[r2SCAN meta-GGA] tetragonal NiOSSr in P4/nmm, at 300 kelvin: median group speed of heat-carrying modes in the direction of best heat conduction = 2.7 km s⁻¹, median phonon lifetime (heat-carrying modes, κ_max direction) = 4.5 ps
[r2SCAN meta-GGA] hexagonal GeN2Sc3 in P6_3/mmc, interstitial Al (remark: with the framework broken): E_bind (single Al interstitial) = -1.56 eV
[r2SCAN meta-GGA] orthorhombic F2O3WZn in Cmcm: m_h* along a = 3.5 mₑ, effective hole mass along the crystallographic c axis = 4.3 mₑ, m_h* along b = 6.9 mₑ
[r2SCAN+rVV10] hexagonal CaHgPb in P6_3/mmc: magnetization M = 0.00 μB/atom
[MACE-MPA-0 (machine-learned potential)] monoclinic ordered Mg0.75Zn0.25O in C2/m: volume per atom = 9.8 Å3/atom
[WC] orthorhombic CuMgS4Sn in Imma, Mg-site Bi, on 1 of 4 sublattice sites: density of states N(E) averaged over approximately E_F ± 0.4 eV = 0.505 states/eV per atom
[r2SCAN+rVV10] HgCdS2 in P-4m2, at 300 K: wavenumber below which modes carry 50% of the heat in a polycrystal with 100 nm grains = 53 cm⁻¹, wavenumber below which modes carry 90% of the heat in a polycrystal with 100 nm grains = 115 cm⁻¹
[r2SCAN meta-GGA] tetragonal Ag2CdO4 in I4_1/amd, at 300 kelvin: phonon thermal conductivity in the a direction inside one 100 nm grain = 13 W m⁻¹ K⁻¹, intragrain lattice thermal conductivity along b for a grain size of 100 nm = 13 W m⁻¹ K⁻¹, lattice thermal conductivity along the c axis within a single 100 nm grain = 1.3 W m⁻¹ K⁻¹
[HSE06+SOC] trigonal O9Sr4V2 in P-3c1, p-type carriers (remark: The holes are so heavy that they may hop rather than move in bands, which the calculation assumes): thermopower S with 1e+18 carriers/cm³ at 900 K = 875 μV K⁻¹, thermopower S with 1e+19 carriers/cm³ at 900 K = 677 μV K⁻¹, thermopower S with 1e+20 carriers/cm³ at 900 K = 478 μV K⁻¹, thermopower S with 1e+21 carriers/cm³ at 900 K = 277 μV K⁻¹
[r2SCAN+rVV10] cubic Ca3LiTe4 in Pm-3m, wavelength: 633, thickness: 10: reflectance difference between polarizations at 633 nm = 0 points
[HSE06 hybrid DFT] CaF2 in Fm-3m, La on Ca's site next to La on Ca's site (remark: the host may rearrange around La_Ca–La_Ca(-1)): transition level ε(0/−) measured from the VBM = 8.56 eV, transition level ε(0/−) measured down from the CBM = 0.89 eV
[r2SCAN with HSE06 band edges] monoclinic LaVO4 (lanthanum orthovanadate) in P2_1/c, La-site Mg, growth conditions giving the lowest defect formation energy: formation energy with the Fermi level at midgap = 1.67 eV